DFT results

[r²SCAN] ZrMo2 [P63/mmc, hexagonal]: mean Bader basin volume (Zr) = 14.9 Å³, mean Bader basin volume (Mo) = 20.0 Å³
[r²SCAN] YGa2Ge [P4/mmm, tetragonal]: mean Bader basin volume (Y) = 15.0 Å³, mean Bader basin volume (Ga) = 19.9 Å³, mean Bader basin volume (Ge) = 22.8 Å³
[r²SCAN] CoNiPt4 [P4/mmm]: mean Bader basin volume (Co) = 9.7 Å³, mean Bader basin volume (Ni) = 9.6 Å³, mean Bader basin volume (Pt) = 16.1 Å³
[r²SCAN] YRhGe3 [P2/m, monoclinic]: mean Bader basin volume (Y) = 16.0 Å³, mean Bader basin volume (Rh) = 20.5 Å³, mean Bader basin volume (Ge) = 20.0 Å³
[r²SCAN] Zr3Pd2CuZn3 [P-62m, hexagonal]: mean Bader basin volume (Zr) = 14.4 Å³, mean Bader basin volume (Pd) = 22.1 Å³, mean Bader basin volume (Cu) = 15.9 Å³, mean Bader basin volume (Zn) = 16.1 Å³
[r²SCAN+U] SrZnCr(PO4)2 [P-1, triclinic]: mean Bader basin volume (Sr) = 17.1 Å³, mean Bader basin volume (Zn) = 9.8 Å³, mean Bader basin volume (Cr) = 10.2 Å³, mean Bader basin volume (P) = 2.8 Å³, mean Bader basin volume (O) = 14.1 Å³
[r²SCAN] Cu2Au8In [C2/m]: mean Bader basin volume (Cu) = 11.2 Å³, mean Bader basin volume (Au) = 18.5 Å³, mean Bader basin volume (In) = 15.1 Å³
[r²SCAN+U] Rb2FeNpO6 [Fm-3m, cubic]: mean Bader basin volume (Rb) = 19.7 Å³, mean Bader basin volume (Fe) = 8.1 Å³, mean Bader basin volume (Np) = 13.0 Å³, mean Bader basin volume (O) = 13.0 Å³
[r²SCAN] BaPt2O4 [I41/a, tetragonal]: mean Bader basin volume (Ba) = 22.9 Å³, mean Bader basin volume (Pt) = 16.5 Å³, mean Bader basin volume (O) = 11.9 Å³
[r²SCAN+rVV10] Na3Sr2YbBi3 [Amm2, orthorhombic]: mean Bader basin volume (Na) = 10.4 Å³, mean Bader basin volume (Sr) = 23.3 Å³, mean Bader basin volume (Yb) = 22.9 Å³, mean Bader basin volume (Bi) = 61.5 Å³
[r²SCAN+rVV10] La5C2I9 [P-1]: mean Bader basin volume (La) = 23.4 Å³, mean Bader basin volume (C) = 14.8 Å³, mean Bader basin volume (I) = 46.6 Å³
[r²SCAN] ScMgPd4Sn2 [R-3m]: mean Bader basin volume (Sc) = 10.3 Å³, mean Bader basin volume (Mg) = 5.6 Å³, mean Bader basin volume (Pd) = 20.6 Å³, mean Bader basin volume (Sn) = 19.2 Å³
[r²SCAN+U] BiMgFe2O6 [R3, rhombohedral]: mean Bader basin volume (Bi) = 15.2 Å³, mean Bader basin volume (Mg) = 4.9 Å³, mean Bader basin volume (Fe) = 7.7 Å³, mean Bader basin volume (O) = 12.9 Å³
[r²SCAN+rVV10] arsenic(V) chloride (AsCl5) [Pmmn, orthorhombic]: mean Bader basin volume (As) = 10.7 Å³, mean Bader basin volume (Cl) = 30.6 Å³
[r²SCAN] Y4GePSe2 [P2/m, monoclinic]: mean Bader basin volume (Y) = 15.8 Å³, mean Bader basin volume (Ge) = 33.6 Å³, mean Bader basin volume (P) = 31.6 Å³, mean Bader basin volume (Se) = 32.8 Å³
[r²SCAN] Na3Pa2NbN6 [C2/m]: mean Bader basin volume (Na) = 8.8 Å³, mean Bader basin volume (Pa) = 16.8 Å³, mean Bader basin volume (Nb) = 10.7 Å³, mean Bader basin volume (N) = 16.8 Å³
[r²SCAN] Ti6MnIr5 [Cmmm]: mean Bader basin volume (Ti) = 9.0 Å³, mean Bader basin volume (Mn) = 14.4 Å³, mean Bader basin volume (Ir) = 21.3 Å³
[r²SCAN] Zr3Ga [I4/mmm]: mean Bader basin volume (Zr) = 19.5 Å³, mean Bader basin volume (Ga) = 24.7 Å³
[r²SCAN] FeP3 [P-1, triclinic]: mean Bader basin volume (Fe) = 10.0 Å³, mean Bader basin volume (P) = 15.0 Å³
[r²SCAN] Sr2CaPd [Cmcm, orthorhombic]: mean Bader basin volume (Sr) = 28.9 Å³, mean Bader basin volume (Ca) = 36.2 Å³, mean Bader basin volume (Pd) = 54.1 Å³
[r²SCAN+rVV10] Y2GeCl8 [C2/m, monoclinic]: mean Bader basin volume (Y) = 14.0 Å³, mean Bader basin volume (Ge) = 16.3 Å³, mean Bader basin volume (Cl) = 28.5 Å³
[r²SCAN] Sc2Zn3Al3 [Pm, monoclinic]: mean Bader basin volume (Sc) = 11.6 Å³, mean Bader basin volume (Zn) = 18.8 Å³, mean Bader basin volume (Al) = 17.8 Å³
[r²SCAN] NaGaS3 [P21]: mean Bader basin volume (Na) = 9.9 Å³, mean Bader basin volume (Ga) = 13.5 Å³, mean Bader basin volume (S) = 30.7 Å³
[r²SCAN] Ni3Ga2 [R-3m]: mean Bader basin volume (Ni) = 11.7 Å³, mean Bader basin volume (Ga) = 11.6 Å³